Simulation summary

Mo2WTe6 (P3m1), conduction electrons / HSE06 + SOC / 600 K Seebeck coefficient when doped to 1e+18 carriers per cubic centimeter: -678 μV/K / 600 K Seebeck coefficient when doped to 1e+19 carriers per cubic centimeter: -481 μV/K / 600 K Seebeck coefficient when doped to 1e+20 carriers per cubic centimeter: -287 μV/K / 600 K Seebeck coefficient when doped to 1e+21 carriers per cubic centimeter: -117 μV/K
ScHI2 (R3m) / r2SCAN+D3(BJ) / C13: 5.67 GPa / C33: 33.55 GPa / C44: 7.06 GPa / isotropic Poisson ratio (VRH): 0.263
Sc6O (P-31m), -3% uniaxial strain along [0001] / r2SCAN-L / volume: 20.4 Å3/atom
ScYO3 (Ibca), scandium-site vacancy (V_{Sc}), site 8b at 0.25 0.25 0.25, in the growth that favours it most / r2SCAN with HSE06 band edges (remark: further charges may be stable) / ΔE_f(q = +3) with the Fermi energy at the VBM: 3.71 eV / ΔE_f(q = +2) with the Fermi energy at the VBM: 4.44 eV / ΔE_f(q = +1) with the Fermi energy at the VBM: 5.17 eV / ΔE_f(q = 0) with the Fermi energy at the VBM: 6.19 eV / ΔE_f(q = -1) with the Fermi energy at the VBM: 7.24 eV / ΔE_f(q = -2) with the Fermi energy at the VBM: 8.23 eV
K2MgSiO4 (Pca21) / r2SCAN / DOS effective mass m_d* of the conduction band: 0.46 mₑ / effective conduction band density of states (300 K): 7.8e+18 per cm³ / splitting between the lowest and second-lowest conduction bands: 0.60 eV / effective mass of a hole (m*_h): 11 mₑ / hole DOS effective mass: 12 mₑ / N_V (300 K): 9.9e+20 per cm³
VSnO4 (Cmmm) / r2SCAN+U and HSE06 / static dielectric constant κ: 40.6
Al4IrRhLa2 (Amm2) / r2SCAN / average atomic basin volume of lanthanum from Bader analysis: 23.1 Å^3 / average atomic basin volume of rhodium from Bader analysis: 32.2 Å^3 / average atomic basin volume of iridium from Bader analysis: 36.2 Å^3 / average atomic basin volume of aluminum from Bader analysis: 13.0 Å^3
Pt6Rh5W (Immm) / r2SCAN / W 5d PDOS at E_F (states/eV/W atom): 0.47 / Rh 4d PDOS at E_F (states/eV/Rh atom): 1.46 / Pt 5d PDOS at E_F (states/eV/Pt atom): 0.94
InPdU (P-62m) / r2SCAN / mean Bader effective charge Q_B of U: 1.40 e / mean Bader effective charge Q_B of Pd: -1.27 e / mean Bader effective charge Q_B of In: -0.13 e
ReAlSn (I4mm) / PBEsol on HSE06 bands + SOC / p-type carrier mobility at 300 K (orientational average): 130.6 cm²/Vs / basal-plane hole mobility at 300 K: 192.3 cm²/Vs / hole drift mobility μ_p (∥ c, T = 300 K): 7.264 cm²/Vs / one-third of the trace of the electron mobility tensor at 300 K: 231.4 cm²/Vs / mobility of electrons within the basal plane at T = 300 K: 183.5 cm²/Vs / c-axis component of the electron mobility tensor at 300 K: 327.1 cm²/Vs
In3SI7 (P3m1) / r2SCAN+rVV10 / average atomic basin volume of indium from Bader analysis: 17.3 Å^3 / average atomic basin volume of sulfur from Bader analysis: 31.9 Å^3 / average atomic basin volume of iodine from Bader analysis: 44.1 Å^3
Al3NiY4 (P4/mmm) / r2SCAN / Y 4d PDOS at E_F (states/eV/Y atom): 0.37 / Ni 3d PDOS at E_F (states/eV/Ni atom): 0.39 / Al 3p PDOS at E_F (states/eV/Al atom): 0.18
PtZnBa2O6 (Fm-3m) / r2SCAN / Ba-site V_zz: 0.00 ×10²¹ V/m² / Zn-site V_zz: 0.00 ×10²¹ V/m² / Pt-site V_zz: 0.00 ×10²¹ V/m² / O-site V_zz: 12.8 ×10²¹ V/m² / electric field gradient asymmetry η at the oxygen nucleus: 0.00 / magnitude of e²qQ/h at the O site: 7.94 MHz
PuGdO4 (I41/amd) / r2SCAN / effective mass of electrons in the (001) plane: 3.6 mₑ / electron effective mass m_e* along the c direction: 3.1 mₑ
Y2NBi (P4/nmm), -1% biaxial strain in the (110) plane / r2SCAN / lowest q = 0 optical phonon frequency ν_opt (minus sign if imaginary): 51.13 cm^-1
ML Bi2Te3 on a TiSe2 electrode / r2SCAN+rVV10 / rigid work of separation: 0.259 J m-2 / interlayer distance: 3.42 Å / WF of the contact: 5.51 eV / vacuum-level shift ΔE_vac upon sheet adsorption: -0.243 eV
Mg2(BO3)F (Pnma), Li on Mg's site, site 4c at 0.13 0.25 0.57, in the growth that favours it most / r2SCAN with HSE06 band edges (remark: further charges may be stable) / defect formation energy at mid-gap: -0.67 eV
Tc3MnO8(20-1) slab (C2/m) / r2SCAN / surface energy σ: 0.99 J m-2
Pd3IrSr2As4 (P-4m2) / r2SCAN / NN Pd–As separation: 2.53 Å / NN Ir–As separation: 2.54 Å / NN Sr–As separation: 3.32 Å
YMo2N3 (Cmcm) / r2SCAN / formation energy per atom: -0.70 eV atom⁻¹
Ga2BaSi2O8 (C2/c), tin replacing gallium (Sn_{Ga}), site 8f at 0.08 0.12 0.53 / r2SCAN with HSE06 band edges (remark: further charges may be stable) / E_ZPL (hole capture, initial charge -1): 4.15 eV / Franck–Condon shift for hole capture at charge -1: 1.47 eV / average phonon energy for hole capture in charge state -1: 57 meV / classical barrier for nonradiative hole capture in charge state -1: 1.21 eV / luminescence band maximum for radiative capture of a hole by the defect with charge -1: 2.68 eV / photoluminescence linewidth at 300 K for recombination of a valence-band hole with the defect in charge state -1: 0.76 eV
Co4HfY (F-43m) / r2SCAN / magnetic moment: 0.63 μ_B/atom
V4SrO10 (P-1), neutral oxygen-site vacancy (v_{O}), site 2i at 0.08 0.96 0.84, O-rich / r2SCAN+U / E_form: 3.03 eV
ZnBeSi2As4 (I-4), lithium replacing beryllium (Li_{Be}) / r2SCAN with HSE06 band edges / (0/−) thermodynamic transition level above the valence band edge: 0.05 eV / (0/−) thermodynamic transition level below the conduction band edge: 1.71 eV
AlCuRu2 (P4mm), on the lattice of Ag2CuAl / LDA / near-Fermi-level density of states (DOS, window half-width ≈ 0.2 eV): 0.477 states/eV per atom / Fermi-surface average of v_F: 2.158 10⁵ m/s
GeBiTe3 (P-31m), sheet, 3 layers / rVV10 / energy of cleavage: 0.38 J m-2
GaSbSSe2 (P3m1) / r2SCAN+D3(BJ) / formation energy per atom: -0.43 eV atom⁻¹
Al2Zn9Sc3 (Immm) / r2SCAN / Al-site V_zz: -1.81 ×10²¹ V/m² / electric field gradient asymmetry η at the aluminum nucleus: 0.04 / magnitude of e²qQ/h at the Al site: 6.41 MHz / highest nuclear quadrupole resonance frequency of aluminum: 1.92 MHz
AlPSSe3 (P1), iodine replacing sulfur (I_{S}), 1 in 8 / r2SCAN / calculated gap between the highest occupied and lowest unoccupied levels: 0.603 eV
Fe3Y4C5 (C2/m) / r2SCAN / formation energy per atom: -0.26 eV atom⁻¹
film of SiC (110) [F-43m] on BaAgSb (11-20) [P63/mmc] / r2SCAN+rVV10 / ideal work of separation: 1.34 J m-2 / smallest cross-interface atomic separation: 2.19 Å / interface dipole Δ: 1.95 eV
Ni3Cr3C (Fd-3m), u: 4.7, double counting: fixed, bands: pbesol, kelvin: 600 / PBEsol+DMFT at 600 K with U = 4.7 eV and a fixed double counting, paramagnetic / DMFT-calculated electronic gap of the paramagnet: 0.0 eV / effective mass enhancement from dynamical mean-field theory: 2.17 / Sommerfeld parameter γ per f.u. in dynamical mean-field theory (DMFT): 72.2 mJ/(mol K²) / max. long-lived local moment m_z (DMFT, PM phase): 1.41 μ_B / largest instantaneous local magnetic moment along one axis from DMFT: 2.45 μ_B